First-principles data

DFT (PBEsol) run on beta-ZnNi (space group Pm-3m, cubic) finished: conventional cell volume (Z = 1) = 23.01 Å³
HSE06 hybrid DFT run on WNbKO6 (space group Ima2, orthorhombic) finished: unit-cell volume (Z = 4) = 565.2 Å³
GFN1-xTB (tight binding) run on rutile-type RuO2 finished: cell volume (6 atoms) = 63.36 Å³
DFT (PBEsol) run on BiSb (space group P4/mmm, tetragonal) finished: unit-cell volume = 62.60 Å³, number of formula units Z = 1
SevenNet-l3i5 (machine-learned potential) run on AgMn (space group Pm-3m, cubic) (remark: not the ground state) finished: unit cell volume = 32.90 Å³, number of atoms in the cell = 2
r2SCAN meta-GGA run on YLiGe (space group P-62m, hexagonal) finished: volume of the unit cell = 184.1 Å³, number of atoms in the cell = 9, volume per atom = 20.46 Å³
EAM (force field) run on Al2AgCuTa2 (space group C2/m, monoclinic) (remark: doubtful: it relaxed to a cell whose proportions differ from the given one's by over 8%) finished: cell volume V = 196.9 Å³, number of atoms in the cell = 12
DFT (PBE) run on Mn3Lu2Si6 (space group Cmmm, orthorhombic) finished: unit-cell volume (22 atoms) = 352.7 Å³
DFT (PBEsol) run on Sn2Fe3MnF12 (space group C2, monoclinic) finished: volume of the unit cell = 513.3 Å³, number of formula units Z = 2
r2SCAN meta-GGA run on PdPtRhHf (space group Pmmm, orthorhombic) finished: cell volume V = 62.31 Å³, number of formula units Z = 1
HSE06 hybrid DFT run on AlCr2TiC2 (space group P63/mmc, hexagonal) (remark: doubtful) finished: unit cell volume = 138.1 Å³, number of formula units Z = 2
DFT (PBEsol) run on HfOSe (space group F-43m) finished: volume of the conventional unit cell (Z = 4) = 203.8 Å³
PET-OMAD-S (machine-learned potential) run on Sn2Hf2SeS (space group P4mm, tetragonal) finished: unit-cell volume = 122.6 Å³, number of formula units Z = 1, volume per atom = 20.43 Å³
r2SCAN meta-GGA run on MgNa5 (space group P-62m, hexagonal) finished: conventional cell volume (6 atoms) = 200.5 Å³, volume per atom = 33.41 Å³
DFT (PBEsol) run on BaSbO3 (space group C2/m) finished: unit cell volume (Z = 4) = 301.2 Å³
HSE06+D3 run on Li2TeI6 (space group R-3, rhombohedral) finished: unit cell volume (hexagonal axes, 27 atoms) = 968.2 Å³
DFT (PBEsol) run on Li13Ge5 (space group P-3m1, trigonal) finished: unit cell volume (Z = 1) = 262.7 Å³
r2SCAN+rVV10 run on Hf9Be8Te8 (space group P-3m1, trigonal) finished: unit cell volume = 517.0 Å³, number of formula units Z = 1
r2SCAN meta-GGA run on HfYSb (space group P4/nmm, tetragonal) finished: volume of the conventional unit cell (6 atoms) = 150.1 Å³
DFT-LDA run on rock-salt HfN (space group Fm-3m) finished: unit-cell volume = 89.04 Å³, number of formula units Z = 4
r2SCAN meta-GGA run on Ga4PdMn (space group P42/mmc, tetragonal) finished: volume of the unit cell (12 atoms) = 195.5 Å³
r2SCAN+rVV10 run on SnAlMn4WTa (space group R3m, rhombohedral) finished: unit-cell volume (hexagonal axes, 24 atoms) = 363.6 Å³
PET-MAD-S 1.6 (machine-learned potential) run on Ga3AsSb2 (space group P3m1, trigonal) finished: volume of the conventional unit cell (Z = 1) = 161.2 Å³
WC run on chalcopyrite GaAgSe2 (space group I-42d, tetragonal) finished: unit cell volume (Z = 4) = 395.4 Å³
r2SCAN+rVV10 run on RbK2AlSb2 (space group Ibam) finished: cell volume V (24 atoms) = 923.3 Å³
r2SCAN meta-GGA run on V2Ca3O8 (space group Fddd, orthorhombic) finished: cell volume V = 4249 Å³, number of atoms in the cell = 312, volume per atom = 13.62 Å³
Stillinger-Weber (force field) run on Cd4S2SeTe (space group I-42m, tetragonal) finished: volume of the conventional unit cell = 885.6 Å³, number of formula units Z = 4
PET-OMat-S (machine-learned potential) run on Sn4AuPt (space group P4/mmm, tetragonal) finished: unit cell volume (6 atoms) = 149.0 Å³
r2SCAN meta-GGA run on In6MgCa (space group P4/mmm, tetragonal) finished: volume of the unit cell = 200.6 Å³, number of atoms in the cell = 8, volume per atom = 25.08 Å³
rev-vdW-DF2 run on Pt2SnS6 (space group C2/m, monoclinic) finished: volume of the unit cell = 374.6 Å³, number of atoms in the cell = 18
r2SCAN meta-GGA run on Ga4Sc2ZrHfSb4 (space group I4mm, tetragonal) finished: conventional cell volume = 523.8 Å³, number of formula units Z = 2, volume per atom = 21.82 Å³
r2SCAN meta-GGA run on Ca4IrGa12 (space group Im-3m) finished: unit-cell volume (Z = 2) = 650.4 Å³